DFT results

- La2O2Se (01-11)/monoclinic BiVO4 (11-1) heterostructure: r2SCAN+rVV10 with HSE06 band edges valence offset (film less substrate) 1.56 eV, conduction offset (film less substrate) 1.68 eV
- Y2GeO5 (20-1)/P (010) heterostructure: r2SCAN+rVV10 with HSE06 band edges valence offset (film less substrate) -4.18 eV, conduction offset (film less substrate) 1.29 eV
- hexagonal MoS2 (0001)/BiGaO3 (010) heterostructure: r2SCAN+rVV10 with HSE06 band edges valence offset (film less substrate) -0.243 eV, conduction offset (film less substrate) -1.74 eV
- GeSe (100)/Te2SO7 (110) heterostructure: r2SCAN+rVV10 with HSE06 band edges valence offset (film less substrate) 2.81 eV, conduction offset (film less substrate) -0.68 eV
- I41/a SrZnF4(001) on Pm-3m SrMnO3(100): r2SCAN+rVV10 with HSE06 band edges valence offset (film less substrate) -1.01 eV, conduction offset (film less substrate) 4.70 eV
- tetragonal BaTiO3 (110)/Si (110) heterostructure, coincidence cell 2: r2SCAN+rVV10 with HSE06 band edges valence offset (film less substrate) -2.86 eV, conduction offset (film less substrate) -0.696 eV
- hexagonal CdSe (10-10)/BaAgP (10-10) heterostructure, coincidence cell 2: r2SCAN+rVV10 with HSE06 band edges valence offset (film less substrate) -1.68 eV, conduction offset (film less substrate) -0.957 eV
- CsCuO (110)/4H SiC (10-10) heterostructure: r2SCAN+rVV10 with HSE06 band edges valence offset (film less substrate) 1.33 eV, conduction offset (film less substrate) 0.374 eV
- MoSe2 (0001)/KGa3 (110) heterostructure: r2SCAN+rVV10 with HSE06 band edges valence offset (film less substrate) -0.89 eV, conduction offset (film less substrate) -0.01 eV
- Ge (100)/Ca4Sb2O (001) heterostructure, coincidence cell 2: r2SCAN+rVV10 with HSE06 band edges valence offset (film less substrate) 0.549 eV, conduction offset (film less substrate) -0.145 eV
- AgI (110)/InGaSb2 (112) [zincblende (110)] heterostructure, coincidence cell 2: r2SCAN+rVV10 with HSE06 band edges (remark: not checked against measurements) valence offset (film less substrate) -1.23 eV, conduction offset (film less substrate) 0.93 eV
- Sr2Ge (010)/CdTe (111)B heterostructure: r2SCAN+rVV10 with HSE06 band edges valence offset (film less substrate) 0.35 eV, conduction offset (film less substrate) -0.16 eV
- Na3Sb (10-10)/GaPO4 (10-10) heterostructure: r2SCAN+rVV10 with HSE06 band edges valence offset (film less substrate) 5.77 eV, conduction offset (film less substrate) -0.0576 eV
- AlN (10-10)/ferroelectric orthorhombic HfO2 (100) heterostructure: r2SCAN+rVV10 with HSE06 band edges valence offset (film less substrate) 1.80 eV, conduction offset (film less substrate) 1.41 eV
- AgScSe2 (10-10)/cubic PbTiO3 (100) heterostructure: r2SCAN+rVV10 with HSE06 band edges valence offset (film less substrate) 2.26 eV, conduction offset (film less substrate) 0.90 eV
- F-43m GaSb(110) on F-43m CdSe(110): r2SCAN+rVV10 valence offset (film less substrate) 1.33 eV
- P21/c ZrO2(110) on C2/c CaAl4O7(110): r2SCAN+rVV10 with HSE06 band edges valence offset (film less substrate) 0.544 eV, conduction offset (film less substrate) -0.134 eV
- ScAlCO (01-12)/Bi4Si3O12 (100) heterostructure: r2SCAN+rVV10 with HSE06 band edges valence offset (film less substrate) 2.56 eV
- I23 Bi12SiO20(110) on P-4m2 AlGaAs2(112) [zincblende (110)]: r2SCAN+rVV10 with HSE06 band edges valence offset (film less substrate) -2.03 eV
- AlAs (110)/Cu3TaSe4 (110) heterostructure: r2SCAN+rVV10 with HSE06 band edges valence offset (film less substrate) 0.04 eV, conduction offset (film less substrate) -0.37 eV
- I-42d MgGeAs2(110) on I-42d AgAlSe2(110): r2SCAN+rVV10 with HSE06 band edges (remark: not checked against measurements) valence offset (film less substrate) 0.79 eV, conduction offset (film less substrate) -0.01 eV
- BaSnO3 (100)/GaAs (100) heterostructure, coincidence cell 2: r2SCAN+rVV10 with HSE06 band edges valence offset (film less substrate) -1.84 eV, conduction offset (film less substrate) -0.565 eV
- Na2S (111)/MgF2 (100) heterostructure, coincidence cell 2: r2SCAN+rVV10 with HSE06 band edges valence offset (film less substrate) 6.79 eV, conduction offset (film less substrate) 0.742 eV
- Ag2ZnSnS4 (001)/Cu3VSe4 (100) heterostructure: r2SCAN+rVV10 with HSE06 band edges valence offset (film less substrate) -0.252 eV, conduction offset (film less substrate) -0.624 eV
- P4/nmm NdSF(001) on P42/mnm SnO2(100): r2SCAN+rVV10 with HSE06 band edges (remark: 4f levels left out) valence offset (film less substrate) 1.73 eV, conduction offset (film less substrate) 0.931 eV
- Ge2ON2 (010)/TeO3 (10-11) heterostructure: r2SCAN+rVV10 with HSE06 band edges valence offset (film less substrate) 0.699 eV, conduction offset (film less substrate) 2.01 eV
- ZnTe (110)/Te (10-10) heterostructure, coincidence cell 2: r2SCAN+rVV10 with HSE06 band edges valence offset (film less substrate) -0.732 eV, conduction offset (film less substrate) 0.890 eV
- I41/a CaWO4(001) on I41/amd In2S3(001): r2SCAN+rVV10 with HSE06 band edges valence offset (film less substrate) -2.24 eV, conduction offset (film less substrate) 1.41 eV
- BaSrTi2O6 (110) [perovskite (100)]/GaAs (100) heterostructure, coincidence cell 2: r2SCAN+rVV10 with HSE06 band edges valence offset (film less substrate) -2.68 eV, conduction offset (film less substrate) -0.678 eV
- AlF3 (01-12)/CaO (100) heterostructure: r2SCAN+rVV10 with HSE06 band edges valence offset (film less substrate) -8.37 eV, conduction offset (film less substrate) -2.94 eV
- Ia-3 Lu2O3(100) on P21/c TaON(100): r2SCAN+rVV10 with HSE06 band edges valence offset (film less substrate) -0.158 eV, conduction offset (film less substrate) 2.48 eV
- GaAs (110)/Si3Ge (112) [diamond structure (110)] heterostructure: r2SCAN+rVV10 with HSE06 band edges valence offset (film less substrate) -0.0966 eV, conduction offset (film less substrate) 0.384 eV